Simulation summary

Within HSE, an interstitial Cu atom (Cu_i) in glassy O62.5Al25Si12.5 (mean over sites) (remark: this method missed its lab check; a learned potential made the glass; HSE06 spreads holes too much in silica) is found to have a vertical level above valence band (charge -1 to 0) of 1.66 eV and a vertical level below conduction band (charge -1 to 0) of 4.08 eV.